Calculated properties

We ran r²SCAN on Al1 As4 B3 [R3m, rhombohedral] and found that its lowest zone-center optical phonon frequency (negative if imaginary) is 76.51 cm⁻¹. We ran r²SCAN+rVV10 on Br2 Cd1 F1 Tl1 [P21/m, monoclinic] and found that its closest Cd–F contact distance is 2.20 Å, its closest Tl–F contact distance is 2.59 Å and its closest Cd–Br contact distance is 2.72 Å. When Au3 F2 Se1 [Immm, orthorhombic] is calculated with GGA-PBEsol, the lowest zone-center optical phonon frequency (negative if imaginary) is -48.15 cm⁻¹. We ran mBJ on AgInTeS [I212121] (+2% uniaxial strain along [100]) and found that its calculated Eg^dir is 1.222 eV.